Crystal  Space group  System  Method  Remark  Result
europium oxyiodide (EuOI)  P4/nmm  -  rVV10  -  magnetization M 2.00 μB/atom
FePSe  P2_1/c  -  DFT-r2SCAN  -  electron effective mass at 6° from [101] 2.4 m0; electron mass parallel to the b-axis 2.9 m0; electron effective mass at 6° from [10−1] 3.6 m0
Sr4P2Te  Fd-3m  -  r²SCAN+rVV10  -  pressure derivative of the band gap 10.7 meV/GPa; calculated change in band gap per unit volumetric strain -0.35 eV; calculated volume deformation potential of the minimum direct band gap -0.41 eV; bulk modulus 32.8 GPa
BiPtSbO6  P-31c  -  DFT-r2SCAN  -  max. phonon frequency 675 cm^-1; average phonon frequency 359 cm^-1; Debye temperature from the first moment of the phonon density of states 688 K; largest gap in the vibrational density of states (VDOS) 134 cm^-1; ZPE 66.7 meV atom⁻¹; specific heat capacity at constant volume cV (T = 298 K) 0.273 J g⁻¹ K⁻¹
Ti2Co2Ir2ZnIn  P-4m2  -  DFT-r2SCAN  -  bulk modulus B 191 GPa
hexagonal BeO(10-10)/orthorhombic TlF(100) stack  -  -  r²SCAN+rVV10  -  ideal work of separation 0.31 J m-2; shortest nearest-neighbor distance across the interface 3.06 angstrom; interface dipole potential -0.03 eV
Si2N2O(110)/Cr(110) interface  -  -  r²SCAN+rVV10 with HSE06 band edges  -  electron barrier height 3.80 eV
Mg8SnSi3O16  Pm  -  DFT-r2SCAN  -  strong-absorption onset (α = 10 μm⁻¹) 4.779 eV; reflectivity R(λ = 589 nm) 6.914 %; index of refraction n for 589 nm light 1.714; extinction coefficient at 589 nm 0.000; index of refraction n for 193 nm light 1.772; extinction coefficient at 193 nm 0.091
tetragonal Ba2YCu3O6  P4/mmm  -  DFT-r2SCAN  -  ΔHf -2.13 eV per atom
zinc metagermanate (ZnGeO3)  R-3  -  N12  -  calculated electronic band gap 1.69 eV
C10H8I2N2Zn  C2/c  -  r²SCAN+rVV10  -  ΔE_hull 187 meV atom⁻¹; E_coh per atom 4.88 eV per atom; crystallographic density Dx 2.49 g/cc; energy of formation including the spin-orbit interaction -0.101 eV per atom
LuZrSb  I4/mmm  -  DFT-r2SCAN  -  worst-axis ρ0λ 21.9 ×10⁻¹⁶ Ω m²; current spin polarization 7 %
CsBaN3O6  R3  at the lattice parameters of CsCaN3O6  DFT-PBEsol  -  wavenumber of the lowest-lying optical phonon at the Brillouin zone centre (negative if imaginary) 50.95 cm^-1; one-third of the trace of the high-frequency dielectric tensor 3.061; directionally averaged long-wavelength refractive index 1.750; birefringence (ne − no) 0.076
AuSnNb2S4  P-3m1  -  DFT-r2SCAN  -  ε1 at 633 nm 6.2; imaginary part of the relative permittivity at 633 nm 14
Mg4Pd2InGa  P-6m2  -  DFT-r2SCAN  -  Drude plasma energy ħΩ_p 5.94 eV; rms Fermi velocity ⟨v_F²⟩^(1/2) 8.95 ×10⁵ m/s; figure of merit ρ0λ 13.3 ×10⁻¹⁶ Ω m²; ωp,min 4.21 eV; max. plasma freq. 6.64 eV; ρλ product along the best axis 11.2 ×10⁻¹⁶ Ω m²
ordered Sn0.25Si0.75O2  C2/m  -  PET-OMAD-S (machine-learned potential)  without LO-TO splitting  highest Γ-point phonon frequency 866 cm^-1
Rb2LiFeF6  Fm-3m  (111) surface, another cut  DFT-r2SCAN  may be polar  surface formation energy 0.64 J m-2
NaTlCdCl6  P-31c  -  r²SCAN+rVV10  -  EFG tensor eigenvalue Vzz for Na -0.036 ×10²¹ V/m²; (Vxx − Vyy)/Vzz at the Na site 0.00; absolute value of eQV_zz/h at the sodium nucleus 0.092 MHz; highest zero-field quadrupole resonance frequency of the Na nuclei 0.046 MHz; EFG tensor eigenvalue Vzz for Tl 1.48 ×10²¹ V/m²; (Vxx − Vyy)/Vzz at the Tl site 0.00
BiAlS3  P21/c  holes  r²SCAN + SOC  -  highest power factor normalised by the relaxation time at room temperature 15 ×10¹⁰ W/(m K² s)
C32H32ClN4O4Ru2  I-4  -  r²SCAN+rVV10  -  bulk-to-shear modulus ratio 2.65; longitudinal elastic wave velocity (vl) 3.73 km/s; sound velocity vT (shear mode) 1.87 km/s; average speed of sound 2.09 km/s; Debye characteristic temperature 293 K; minimum lattice thermal conductivity κ_min 0.92 W/(m·K)
LiSrZnF6  P312  (11-20) slab, film 10.3 angstroms in thickness  r²SCAN+D4+SOC  -  WF 8.87 eV
monoclinic SrSiO3(11-1)/tetragonal Cu2ZnGeS4(110) stack  -  -  r²SCAN+rVV10  -  ideal work of separation 0.941 J m-2; shortest nearest-neighbor distance across the interface 1.98 angstrom; interface dipole potential -1.24 eV
K2AuBi  Cmcm  -  r²SCAN+rVV10  -  bulk-to-shear modulus ratio 2.26; longitudinal elastic wave velocity (vl) 2.25 km/s; sound velocity vT (shear mode) 1.19 km/s; average speed of sound 1.33 km/s; Debye characteristic temperature 122 K; minimum lattice thermal conductivity κ_min 0.24 W/(m·K)
Ti8Ir7Al15  Imm2  -  DFT-r2SCAN  -  ΔHf -0.90 eV per atom